DFT results

Within r2SCAN+rVV10 with HSE06 band edges, the P-31m Ta2N(10-10)/P2_1/m ZrS3(001) interface (remark: this method failed a lab check: a barrier's change between two metals on one substrate) is found to have an n-type barrier height of 0.20 eV and a p-type barrier height of 1.77 eV. PdGe on GaSb(110) was studied in r2SCAN with HSE06 band edges (remark: this method failed a lab check: a barrier's change between two contacts on one III–V crystal; this method failed a lab check: a barrier's change between two nitrides or other such compounds on Si or Ge), where its n-type barrier height equals 0.46 eV and its p-type barrier height equals 0.08 eV. the P6_3/mmc Zr(0001)/Fd-3m Ag2MoO4(111) interface was studied in r2SCAN+rVV10 with HSE06 band edges (remark: this method failed a lab check: a barrier's change between two metals on one substrate), where its n-type barrier height equals 1.34 eV and its p-type barrier height equals 2.15 eV. the F-43m NiMnSb(100)/Fm-3m SrPo(100) interface was studied in r2SCAN+rVV10 with HSE06 band edges (remark: this method failed a lab check: a barrier's change between two metals on one substrate), where its n-type barrier height equals 0.71 eV. a Cu(111) coating on Li3PO4(110) was studied in r2SCAN+rVV10 with HSE06 band edges, where its n-type barrier height equals 4.59 eV. the Pnma NiGe(101)/Fd-3m Ge(111) interface was studied in r2SCAN+rVV10 with HSE06 band edges (remark: this method failed a lab check: a barrier's change between two metals on one substrate), where its n-type barrier height equals 0.802 eV and its p-type barrier height equals -0.131 eV. When NiGe on Ge is measured, the Schottky barrier for electrons is 0.5 eV (single crystal, (100) face, n-type, apparent barrier, ideality factor 1.49, I-V) and the Schottky barrier for holes is 0.49 eV (film, 298 K, sulfur-segregated interface, approximate, I-V thermionic emission). P63/mmc Ru(10-11) on I41/amd ZrSiO4(110) was studied in r2SCAN+rVV10 with HSE06 band edges (remark: this method failed a lab check: a barrier's change between two metals on one substrate), where its n-type barrier height equals 2.12 eV and its p-type barrier height equals 4.37 eV. YPt3 on ZnO(000-1) was studied in r2SCAN with HSE06 band edges (remark: this method failed its lab check), where its n-type barrier height equals -0.41 eV and its p-type barrier height equals 2.91 eV. the PtGa2/CdTe(001) interface was studied in r2SCAN with HSE06 band edges (remark: this method failed a lab check: a barrier's change between two contacts on one III–V crystal; this method failed a lab check: a barrier's change between two nitrides or other such compounds on Si or Ge), where its n-type barrier height equals 0.457 eV and its p-type barrier height equals 0.786 eV. the Pm-3m NbO(100)/Imma Zn2SnO4(001) [spinel (100)] interface was studied in r2SCAN+rVV10 with HSE06 band edges (remark: this method failed a lab check: a barrier's change between two metals on one substrate), where its n-type barrier height equals -0.58 eV and its p-type barrier height equals 3.39 eV. Within r2SCAN+rVV10 with HSE06 band edges, a CuPd(110) coating on Hf-ended SrHfO3(010) is found to have an n-type barrier height of 2.90 eV. Within r2SCAN with HSE06 band edges, the Ti3Pd5/SiGe(100) interface (remark: this method failed its lab check) is found to have an n-type barrier height of 0.72 eV and a p-type barrier height of 0.31 eV. the NiGe/diamond(110) interface was studied in r2SCAN with HSE06 band edges (remark: this method failed its lab check), where its n-type barrier height equals 4.44 eV and its p-type barrier height equals 0.85 eV. Within r2SCAN+rVV10 with HSE06 band edges, the I4/mcm Ta5Si3(110)/R-3c AlF3(01-12) interface (remark: this method failed a lab check: a barrier's change between two metals on one substrate) is found to have an n-type barrier height of 2.53 eV and a p-type barrier height of 8.22 eV. Fm-3m TiC(100) on R-3c In5Cl9(01-12) was studied in r2SCAN+rVV10 with HSE06 band edges (remark: this method failed a lab check: a barrier's change between two metals on one substrate), where its n-type barrier height equals 0.86 eV and its p-type barrier height equals 2.82 eV. the Cu(100)/monolayer HfS2 contact was studied in r2SCAN+rVV10 with HSE06 band edges (remark: this method failed a lab check: a barrier's change between two contacts, against spectra), where its n-type barrier height equals 0.278 eV and its p-type barrier height equals 1.775 eV. the P6_3/mmc V2AlC(0001)/P-3m1 Ag2BaS2(0001) interface was studied in r2SCAN+rVV10 with HSE06 band edges (remark: this method failed a lab check: a barrier's change between two metals on one substrate), where its n-type barrier height equals -0.0207 eV and its p-type barrier height equals 2.01 eV. the P4_2/mnm MoO2(101)/F-43m ScPtSb(110) interface was studied in r2SCAN+rVV10 with HSE06 band edges (remark: this method failed a lab check: a barrier's change between two metals on one substrate), where its n-type barrier height equals 0.94 eV and its p-type barrier height equals -0.16 eV. Within r2SCAN+rVV10 with HSE06 band edges, the P6_3/mmc Sr(10-10)/Fm-3m PbF2(111) interface, fit 2 (remark: this method failed a lab check: a barrier's change between two metals on one substrate) is found to have an n-type barrier height of 0.898 eV and a p-type barrier height of 4.53 eV. the V3Pd/Ge(111) interface was studied in r2SCAN with HSE06 band edges (remark: this method failed its lab check), where its n-type barrier height equals 0.28 eV and its p-type barrier height equals 0.38 eV. Within r2SCAN+rVV10 with HSE06 band edges, Fm-3m Au(111) on P63/mmc WSe2(0001) (remark: this method failed a lab check: a barrier's change between two metals on one substrate) is found to have an n-type barrier height of 0.757 eV and a p-type barrier height of 0.659 eV. Within r2SCAN+rVV10 with HSE06 band edges, the Ag(110)/monolayer GeS contact (remark: this method failed a lab check: a barrier's change between two contacts, against spectra) is found to have an n-type barrier height of 0.774 eV and a p-type barrier height of 1.625 eV. Within r2SCAN with HSE06 band edges, NiAs on O-terminated diamond(001) (remark: this method failed its lab check) is found to have an n-type barrier height of 2.85 eV and a p-type barrier height of 2.45 eV. Within r2SCAN with HSE06 band edges, the RhGe/InGaAs2(110) interface (remark: this method failed a lab check: a barrier's change between two contacts on one III–V crystal; this method failed a lab check: a barrier's change between two nitrides or other such compounds on Si or Ge) is found to have an n-type barrier height of -0.09 eV and a p-type barrier height of 0.61 eV. R-3c Ti2O3(0001) on I-42d CuBS2(103) was studied in r2SCAN+rVV10 with HSE06 band edges (remark: this method failed a lab check: a barrier's change between two metals on one substrate), where its n-type barrier height equals 1.42 eV and its p-type barrier height equals 1.32 eV. Within r2SCAN+rVV10 with HSE06 band edges, the Au(110)/monolayer SnS contact (remark: this method failed a lab check: a barrier's change between two contacts, against spectra) is found to have an n-type barrier height of 0.936 eV and a p-type barrier height of 1.202 eV. Within r2SCAN with HSE06 band edges, the VNi2/InGaAs2(001) interface (remark: this method failed its lab check) is found to have an n-type barrier height of -0.03 eV and a p-type barrier height of 0.55 eV. Hf5Sn3 on AlGaN2(0001) was studied in r2SCAN with HSE06 band edges (remark: this method failed its lab check), where its n-type barrier height equals 0.32 eV and its p-type barrier height equals 3.86 eV. Within r2SCAN+rVV10 with HSE06 band edges, the Fm-3m ScSb(100)/I4/mmm Sr3Ti2O7(001) interface (remark: this method failed a lab check: a barrier's change between two metals on one substrate) is found to have an n-type barrier height of 0.24 eV and a p-type barrier height of 3.21 eV. Within r2SCAN with HSE06 band edges, the YIn3/H-terminated diamond(111) interface (remark: this method failed its lab check) is found to have an n-type barrier height of 4.70 eV and a p-type barrier height of 0.59 eV. Cmcm HfSi2(010) on I4/mmm Ba2SnO4(001) was studied in r2SCAN+rVV10 with HSE06 band edges (remark: this method failed a lab check: a barrier's change between two metals on one substrate), where its n-type barrier height equals 1.72 eV and its p-type barrier height equals 2.71 eV. Within r2SCAN+rVV10 with HSE06 band edges, the Cmcm NiB(010)/P4_2/mnm MgSb2O6(100) interface (remark: this method failed a lab check: a barrier's change between two metals on one substrate) is found to have an n-type barrier height of 0.137 eV and a p-type barrier height of 3.13 eV.